KScPBr [R3m, no. 160] by DFT-r2SCAN → cell volume V (hexagonal axes) 320.5 Å³, number of atoms in the cell 12
SrAlSbO4 [P21/c, no. 14] by DFT-r2SCAN → cell volume 427.3 Å³, number of formula units Z 4
Ni4Cu5Al3 [P3m1, no. 156] by DFT-r2SCAN → conventional cell volume (Z = 1) 138.5 Å³, volume per atom 11.55 Å³
TaMoRuPt [Pmmm] by DFT-r2SCAN → unit cell volume (Z = 1) 61.32 Å³